Computed values

Compound	Symmetry	Method	Remark	Result
Pb6CdTe7	No. 139	PBEsol	-	unit cell volume (28 atoms) 912.2 Å³
KOH	No. 14	PBEsol	-	unit cell volume 157.9 Å³; number of formula units Z 4; volume per atom 13.16 Å³
Sr5As3H	No. 193	r2SCAN+rVV10	-	unit cell volume 487.3 Å³; number of atoms in the cell 18
SrSbI	No. 129	r2SCAN+rVV10	-	unit cell volume 201.4 Å³; number of formula units Z 2; volume per atom 33.57 Å³
NaSnAs	No. 186	PET-MAD-S 1.6 (machine-learned potential)	-	unit cell volume 161.4 Å³; number of formula units Z 2
ZrTi2Mo2N5	No. 12	PBE	-	unit cell volume (20 atoms) 208.7 Å³
NaMg2AlSeS3	No. 8	r²SCAN	-	unit cell volume 376.9 Å³; number of atoms in the cell 16
Al6As2PSb3	No. 157	PBE+D3(BJ)	-	unit cell volume 308.8 Å³; number of formula units Z 1
C12H13NO5	P-1	r2SCAN+rVV10	-	unit cell volume 553.7 Å³; number of atoms in the cell 62
LiMgGa	No. 62	PBEsol	-	unit cell volume 207.6 Å³; number of atoms in the cell 12; volume per atom 17.30 Å³
CoGa2Al6	No. 189	r²SCAN	-	unit cell volume 140.8 Å³; number of formula units Z 1; volume per atom 15.64 Å³
LuBiSc2O6	No. 155	PW91	-	unit cell volume (hexagonal axes, Z = 3) 389.1 Å³; volume per atom 12.97 Å³
Ag3C3N3TeS2	No. 8	PET-MAD-S 1.6 (machine-learned potential)	-	unit cell volume 599.2 Å³; number of formula units Z 2; volume per atom 24.97 Å³
InBr2I	No. 194	SevenNet-l3i5 (machine-learned potential)	doubtful: it relaxed to a cell whose proportions differ from the given one's by over 8%	unit cell volume (Z = 2) 377.7 Å³
KNaSe	F-43m	MACE-MPA-0 (machine-learned potential)	-	unit cell volume (Z = 4) 393.4 Å³
Na2FeGeO4	No. 31	PBE+U	-	unit cell volume 226.4 Å³; number of atoms in the cell 16
Rb2NiMnBr6	No. 127	r2SCAN+U+rVV10	-	unit cell volume (Z = 2) 564.8 Å³; volume per atom 28.24 Å³
CaSnF6	No. 225	LAK	-	unit cell volume (32 atoms) 603.2 Å³
Sc6GeS5	No. 12	SevenNet-0 (machine-learned potential)	-	unit cell volume 442.6 Å³; number of formula units Z 2
Ag	No. 225	PBE	-	unit cell volume 71.40 Å³; number of atoms in the cell 4
Ta2MoWC2	No. 156	MS-B86bl	-	unit cell volume 78.47 Å³; number of formula units Z 1
BaCaPb4	No. 62	r²SCAN	-	unit cell volume 814.4 Å³; number of formula units Z 4; volume per atom 33.93 Å³
Mg2CdSeS2	No. 156	r2SCAN+rVV10	-	unit cell volume (Z = 1) 115.6 Å³
NiPd4Cu3	No. 123	r²SCAN	-	unit cell volume 105.8 Å³; number of atoms in the cell 8
MoRh2Al3	No. 123	LDA	-	unit cell volume 80.87 Å³; number of atoms in the cell 6
ZrIrCuAl	No. 216	r²SCAN	-	unit cell volume (16 atoms) 248.7 Å³
HgZn3SeTe2S	Pm	PBEsol	-	unit cell volume 203.8 Å³; number of atoms in the cell 8; volume per atom 25.47 Å³
AgAlSiO4	No. 161	PBE0	-	unit cell volume (hexagonal axes) 2297 Å³; number of atoms in the cell 126; volume per atom 18.23 Å³
Al2V3Mo7O18	P3	r2SCAN+U	-	unit cell volume 327.6 Å³; number of atoms in the cell 30
CuCrSe2	No. 156	r²SCAN	-	unit cell volume (Z = 1) 76.52 Å³
K3SmSi2O7	No. 193	r²SCAN	-	unit cell volume 1254 Å³; number of formula units Z 6; volume per atom 16.08 Å³
green phase BaDy2CuO5	-	r2SCAN0	-	unit cell volume 484.2 Å³; number of formula units Z 4